When Na2NiMnO4 (P2/m, monoclinic) is calculated with r²SCAN+U shifted to the HSE06 gap, the refractive index (589 nm, 32° from c) is 2.06, the n (E ∥ b, λ = 589 nm) is 2.33 and the refractive index at 589 nm for light polarized at 14° to a is 2.43.
We ran HSEsol on Ge3Te4 (Pna21, orthorhombic) and found that its calculated smallest valence-to-conduction band separation at the same k-point is 0.69 eV, its theoretical density is 5.72 g/cm^3 and its energy above the convex hull of competing phases is 60 meV per atom.
We ran r2SCAN meta-GGA on Sc3Ag2Zn9 (Immm) and found that its density of states at the Fermi level is 0.48 per eV per atom.
When Sr2BiFeO6 (P21/c, monoclinic) is calculated with r2SCAN meta-GGA, the Weiss temperature is -462 K.
We ran HSE06 hybrid DFT on a substitutional As impurity at the Se site (As_Se) (4-fold site) in La2Se3 (P21/m, monoclinic) (site fraction 1/24) and found that its lattice parameter along the a axis is 8.340 Å, its lattice parameter b is 4.276 Å, its unit-cell edge length c is 8.545 Å, its average of the 4 shortest interatomic distances from the doping site is 2.999 Å and its lattice volume change on a per-atom basis is 0.038 %.
We ran r²SCAN+rVV10 on Sc5SiTe5 (C2/m, monoclinic) and found that its E_form is -1.31 eV/atom.
We ran r2SCAN meta-GGA on Sc3In3AlGaN8 (P2/m) and found that its E_form is -0.90 eV/atom.
We ran r2SCAN meta-GGA on zircon-type HoAsO4 and found that its static dielectric constant is 9.2.
We ran r²SCAN+DMFT at 600 K with a fixed double counting, paramagnetic on CoMo3S8 (P3m1, trigonal) (double counting: fixed, bands: r2scan, kelvin: 600) and found that its DMFT bandgap E_g in the PM phase is 0.0 eV, its DMFT mass enhancement 1/Z is 1.11, its coefficient of the T-linear electronic heat capacity per formula unit in DMFT is 6.3 mJ/(mol K²), its maximum persistent local moment μ_loc (one Cartesian component, paramagnetic DMFT) is 0.08 μ_B and its largest single-axis instantaneous local moment from dynamical mean-field theory is 1.72 μ_B.
When ordered TiPtGe0.5Si0.5 (R3m, rhombohedral) is calculated with DFT (PBEsol), the average volume per atom is 16.9 Å3/atom.
We ran r²SCAN with HSE06 band edges on a substitutional Li impurity at the Sr site (Li_Sr) in Sr2Bi2O7 (Imma, orthorhombic) (Wyckoff 4a, (x, y, z) = (0, 0, 0), μ_i fixed by the compound's decomposition products) and found that its formation energy with the Fermi level at midgap is 2.58 eV.
We ran r²SCAN+rVV10 on C4H6ClN3Zn (P21/c, monoclinic) and found that its electron occupation of the 3d subshell per zinc atom is 10, its mean energy of the filled zinc 3d states measured from the valence band edge is -4.75 eV, its electron occupation of the 2p subshell per carbon atom is 2.7, its mean energy of the filled carbon 2p states measured from the valence band edge is -4.53 eV, its electron occupation of the 2p subshell per nitrogen atom is 3.6 and its mean energy of the filled nitrogen 2p states measured from the valence band edge is -4.31 eV.
We ran r2SCAN meta-GGA on VNi6Ge (P4/mmm, tetragonal) and found that its magnetisation μ_0M is 0.028 T and its spin polarization P at the Fermi energy is 26 %.
When VNi2Rh (Pmmn) is calculated with r2SCAN meta-GGA, the average imaginary part of the interband relative permittivity (800–2500 nm) is 61.
We ran r²SCAN with HSE06 band edges on substitutional samarium on the indium site in InF3 (R-3c, no. 167) and found that its zero-phonon energy for electron capture at a centre of charge +1 is 4.46 eV, its d_FC (electron capture, initial charge state +1) is 2.26 eV, its average phonon energy for electron capture in charge state +1 is 30 meV, its Huang–Rhys factor (lower bound) for electron capture in the +1 charge state is 76.4, its classical barrier for nonradiative electron capture in the +1 charge state is 0.53 eV and its PL band maximum ħω_max for radiative capture of a CBM electron in charge state +1 is 2.20 eV.
When Hf4Pd7Ga6 (Im-3m, cubic) is calculated with r2SCAN meta-GGA, the density of states at the Fermi energy including spin-orbit interaction is 0.49 per eV per atom.